First-principles data

compound & symmetry & theory & result \\
\hline
silver copper fluoride (AgCu$_{3}$F$_{9}$) & No. 4 & r²SCAN+U & volume 12.0 Å³ per atom \\
intermetallic Hf$_{2}$Ir$_{2}$Sn & No. 127 & r²SCAN & states at the Fermi level per eV per atom of its element (Hf 5d) 0.16; states at the Fermi level per eV per atom of its element (Ir 5d) 0.092; states at the Fermi level per eV per atom of its element (Sn 5s) 0.035; states at the Fermi level per eV per atom of its element (Sn 5p) 0.11 \\